B20 CoSi (P213) was studied in DFT-PBEsol, where its conventional cell volume equals 85.11 Å³ and its number of formula units Z equals 4.